Computed values

Calculations on NbRu (P4/mmm) with r²SCAN yield a theoretical density of 10.21 g/cm3, an E_coh of 6.59 eV per atom and a DOS at the Fermi level of 1.12 per eV per atom.